Calculated properties

crystal & space group & system & theory & calculated energy gap [eV] & experiment \\
\hline
CaCdOSe & P63mc & - & HSE06 & 2.1 & - \\
Rb2SrSnO4 & I-4 & - & HSE06 & 4.1 & - \\
NaMo$_2$(PO$_4$)$_3$ & C2, no. 5 & - & HSE06 & 1.9 & - \\
manganese metastannate (MnSnO$_3$) & C2/c, no. 15 & - & HSE06 & 2.4 & - \\
LiCuIn$_2$Te$_4$ & I-4, no. 82 & - & HISS & 2.0 & - \\
Bi$_4$Se$_4$IBr$_2$Cl & Cm, no. 8 & - & DD-PBE0 & 1.9 & - \\
Ba$_2$CaSe$_3$ & P-3m1, no. 164 & cell parameters taken from Ba$_2$CaTe$_3$ & HSE06 & 3.0 & - \\
In$_4$Al$_3$P$_4$Bi$_3$ & R3m, no. 160 & cell parameters taken from In$_4$Al$_3$P$_4$Sb$_3$ & HSE06 & 0.0 & - \\
RbBaScSi$_3$O$_9$ & P2$_1$/c, no. 14 & - & HSE06 & 6.5 & - \\
FeGa$_2$ & Pmmm, no. 47 & - & HISS & 0.0 & - \\
Ba$_2$Zn$_2$Sb$_2$O & P6$_3$/mmc, no. 194 & - & HSE12s & 1.0 & - \\
C$_6$H$_8$S$_4$ & P1, no. 1 & 4 GPa & HSE06+D3(BJ) & 2.9 & - \\
strontium zirconate (SrZrO$_3$) & Imma, no. 74 & - & GW (G0W0 from r2SCAN) & 5.7 & - \\
MoTi$_3$N$_4$ & Pmmm, no. 47 & - & r2SCAN & 0.0 & - \\
KAg$_3$Cl$_4$ & I-42m, no. 121 & - & HSE06 & 2.2 & - \\
monoclinic tungsten trioxide & P2$_1$/c, no. 14 & geometry: r2SCAN & G0W0 from HSE06 & 3.4 & band gap = 2.6 eV (bulk) \\